Calculated properties

SrSiO3 (space group P-1), holes
functional: r2SCAN with spin–orbit coupling
max. power factor/τ (T = 300 K): 9.8 ×10¹⁰ W/(m K² s)
max. power factor/τ (T = 600 K): 9.0 ×10¹⁰ W/(m K² s)
max. power factor/τ (T = 900 K): 7.7 ×10¹⁰ W/(m K² s)

Al2NbTi3N2 (space group P3m1, No. 156)
functional: r²SCAN
K_0: 176 GPa

Co2MoTi3Si3 (space group Amm2, No. 38)
functional: BEEF-vdW
enthalpy of formation: -0.7 eV/atom

Nb4GeC2P (space group P-6m2, No. 187)
functional: r²SCAN
maximum ρλ over the transport axes: 16.3 ×10⁻¹⁶ Ω m²

RuK3O4F (space group I4/mcm, No. 140)
functional: r²SCAN
number of electrons in occupied 3p states per K atom: 6.0
potassium 3p band centre (filled states only, valence band top at zero): -12.84 eV
number of electrons in occupied 4d states per Ru atom: 5.4
ruthenium 4d band centre (filled states only, valence band top at zero): -5.79 eV
number of electrons in occupied 2p states per O atom: 4.8
oxygen 2p band centre (filled states only, valence band top at zero): -3.74 eV

AgMnTe3 (space group R-3)
functional: r2SCAN+rVV10
density of states at the Fermi energy: 0.52 per eV per atom

PaCa2Na3Se6 (space group C2/m, No. 12)
functional: r2SCAN+rVV10
volume: 26 Å³ per atom

Ag2Cs4PAs (space group Amm2, No. 38), biaxially strained by -1.6% in the (100) plane
functional: HSE
calculated E_g^dir: 1.643 eV
E(ε) − E(0): 2.196 meV atom⁻¹
mean in-plane stress σ_∥ (positive = tensile): -0.546 GPa

Al2CuIr2CoV2 (space group P-4m2, No. 115)
functional: r²SCAN
N(E_F) with SOC: 0.28 per eV per atom
cohesion energy calculated with SO coupling: 5.30 eV/atom

LiMgPdSn-type CoFeMnGe
functional: r²SCAN
wavelength of the dip in reflectivity: 430 nm
R at the reflectance dip: 46 %

Al2GaMn (space group P42/mnm, No. 136), (101) face
functional: r²SCAN
specific surface energy: 1.4 J m-2

Al2DyC2 (space group P-3m1, No. 164)
functional: r²SCAN
minimum ħω_p over polarizations: 1.44 eV
ratio of the two largest principal plasma energies (smaller/larger): 1
planar-surface α_s: 49 %
light transmittance τ_v of a layer of thickness 200 nm under daylight illumination: 0.00 %
−ε′/ε″ (555 nm): 0.00
optical reflectance for 555 nm light: 24 %

Ga3Al3Cu2La2 (space group C2, No. 5)
functional: r2SCAN+D3(BJ)-ATM+SOC
density of states within about 0.4 eV of the Fermi energy: 0.274 states/eV per atom
energy of mixing ΔE_mix (reference states: LaCuGa3 and LaCuAl3, both in space group I4mm): -36.13 meV atom⁻¹

In4Sc4Y5 (space group I4/m, No. 87), (101) face, slab thickness = 13.2 Å
functional: LDA
WF: 3.4 eV

ZnHgCd2Te4 (space group P3m1, No. 156), shear strain of +6.75% between the [0001] and [11-20] directions
functional: HSE
lowest optical-branch frequency at the BZ center (negative for an imaginary mode): 21.95 cm⁻¹

Ga2PtSrSi (space group Imm2, No. 44)
functional: r²SCAN
interband contribution to ε_2 at 0.5 eV: 25
interband contribution to ε_2 at 0.75 eV: 21
interband contribution to ε_2 at 1 eV: 28
interband contribution to ε_2 at 1.25 eV: 23
interband contribution to ε_2 at 1.5 eV: 15
interband contribution to ε_2 at 2 eV: 17

Hf3Au4Sn4 (space group I-42m), 119Sn Mössbauer spectrum
functional: r²SCAN
mean isomer shift δ with respect to CaSnO3 or SnO2: 1.66 mm/s

CdMgGe4 (space group P2/m, No. 10)
functional: GGA-PBEsol
density of states within about 0.4 eV of the Fermi energy: 0.283 states/eV per atom
maximum phonon frequency at Γ (simulation cell): 264.9 cm⁻¹
energy of mixing ΔE_mix (reference states: MgGe2 and CdGe2, both in space group R-3m): 7.661 meV atom⁻¹

AuPt2Mg3 (space group P4/mmm, No. 123), biaxially strained by -1.5% in the (110) plane
functional: r2SCAN-L
volume: 16 Å³ per atom

K3AlF6 (space group Fm-3m), started as Immm
functional: r²SCAN
volume: 16 Å³ per atom

In/Ge (111)
functional: r2SCAN with HSE06 band edges
barrier height Φ_Bn: 0.72 eV
barrier height Φ_Bp: -0.06 eV
lab value: In on Ge: Schottky barrier for electrons 0.64 eV (300 K, n-type; average where reported values spread)

MgSb2Se4 (space group C2/m, No. 12)
functional: HSE06 with spin–orbit coupling
intrinsic thermopower along the most conductive direction at 600 K: -924 μV K⁻¹
intrinsic thermopower along the most conductive direction at 900 K: -612 μV K⁻¹
Seebeck coefficient S of the undoped material at 600 K along the axis of second-highest conductivity: -96 μV K⁻¹
Seebeck coefficient S of the undoped material at 900 K along the axis of second-highest conductivity: -61 μV K⁻¹
Seebeck coefficient S of the undoped material at 600 K along the principal axis of lowest conductivity: 193 μV K⁻¹
Seebeck coefficient S of the undoped material at 900 K along the principal axis of lowest conductivity: 135 μV K⁻¹

ZnMn3O7 (space group R-3), at 600 K
functional: r2SCAN+U
lattice thermal conductivity: 12 W/(m K)
lattice contribution to thermal conductivity in the isotopically pure limit: 12 W/(m K)
lattice thermal conductivity at a grain size of 100 nm: 7.0 W/(m K)
phononic thermal diffusivity: 3.3 mm²/s
volumetric heat capacity at constant volume: 3.51 MJ/(m³ K)
heat-capacity-weighted anharmonic phonon linewidth as a percentage of frequency: 1.7

Al20V2Sc (space group Fd-3m, No. 227), dilute Si impurity
functional: r²SCAN
remark: it replaces Al; with a chemical potential of 0.0 eV for the replaced atom
dissolution energy from the elemental solute: 0.48 eV

PbSrGeO4 (space group P212121, No. 19)
functional: HSE
calculated minimum direct energy gap: 4.84 eV
calculated energy gap including spin-orbit interaction: 4.49 eV
calculated minimum direct band gap with spin-orbit coupling: 4.50 eV

Cu8Mg3Sr (space group R3m, No. 160)
functional: r²SCAN
enthalpy of formation: -0.1 eV/atom

ZnCdMg2Se4 (space group Cm, No. 8)
functional: r²SCAN
calculated energy band gap: 2.0 eV

Rb3NaBr4 (space group Cmmm)
functional: r2SCAN+rVV10
enthalpy of formation: -1.9 eV/atom

rhombohedral Cr2S3
functional: PBEsol+U
highest polar longitudinal optical phonon frequency: 391 cm⁻¹

SrGaSbO (space group P63mc), holes
functional: HSE06 with spin–orbit coupling
thermoelectric power (TEP) at 600 K with doping of 1e+18 per cubic centimetre: 473 μV K⁻¹
thermoelectric power (TEP) at 600 K with doping of 1e+19 per cubic centimetre: 279 μV K⁻¹
thermoelectric power (TEP) at 600 K with doping of 1e+20 per cubic centimetre: 111 μV K⁻¹

AgSrF4 (space group C2/m, No. 12), calculated at 300 K
functional: r²SCAN
κ_L,a: 2.9 W/(m K)
b-direction phonon thermal conductivity k_ph: 3.0 W/(m K)
c-axis lattice thermal conductivity: 3.3 W/(m K)

Au2PdLa2 (space group C2/m, No. 12)
functional: r²SCAN
free-carrier plasma energy without interband screening: 3.13 eV
lowest bare plasma energy over all polarisations: 2.48 eV
lowest plasmon frequency: 11.44 eV
−ε′/ε″ (633 nm): 0.41
solar-weighted absorptance of an optically thick sample: 42 %
T_vis of a 10 nm film: 42 %